DFT results

Crystal  Space group  Functional  Result
orthorhombic Cs2HfS3  Cmcm, No. 63  r2SCAN+rVV10, harmonic, at constant volume  isochoric heat capacity at 298 K from r2SCAN harmonic lattice dynamics 140.4 J/(mol K)
Sr2CoRu3Si4  P-4m2  r2SCAN meta-GGA  energy above the ground-state hull 34 meV/atom; cohesive energy (E_coh) 5.24 eV per atom; electronic DOS g(EF) 0.56 per eV per atom; bare electronic specific heat coefficient γ 13.2 mJ/(mol K²); mass density 6.03 g/cm³
orthorhombic Zr4SiN2  Cmcm, No. 63  r2SCAN meta-GGA  S_vib at 50 K 7.7 J/(mol K); S_vib at 100 K 37.8 J/(mol K); S_vib at 200 K 105.0 J/(mol K); S_vib at 298 K 159.6 J/(mol K); S_vib at 600 K 270.9 J/(mol K); S_vib at 1000 K 357.7 J/(mol K)
hexagonal Pd2AuZn6  P-62m, No. 189  r2SCAN meta-GGA  energy above the ground-state hull 70 meV/atom; cohesive energy (E_coh) 2.57 eV per atom; electronic DOS g(EF) 0.28 per eV per atom; bare electronic specific heat coefficient γ 6.03 mJ/(mol K²); mass density 10.07 g/cm³; heat of formation with spin-orbit effects included -0.302 eV per atom
hexagonal W2TiSe6  P-6m2, No. 187  PBEsol+DMFT  Sommerfeld parameter γ 1.944 mJ/(mol K²)
Ru8Ga  I4/mmm  PBEsol+DMFT  Sommerfeld parameter γ 20.025 mJ/(mol K²)
monoclinic Y3Ir2Si4  C2/m, No. 12  r2SCAN meta-GGA  energy above the ground-state hull 39 meV/atom; cohesive energy (E_coh) 6.04 eV per atom; electronic DOS g(EF) 0.40 per eV per atom; bare electronic specific heat coefficient γ 8.46 mJ/(mol K²); mass density 7.53 g/cm³; heat of formation with spin-orbit effects included -1.008 eV per atom
orthorhombic ordered Cd0.2Zn0.8O  Cmc2_1, No. 36  a learned potential, harmonic, on a structure that the potential relaxed and DFT didn't  ω_upper/ω_lower of the lowest phonon gap (MLIP, 1 if none) 1.26; MLIP zero-point energy E_ZPE 59.3 meV/atom; vibrational contribution to the entropy at T = 298 K (ML potential) 44.8 J/(mol K)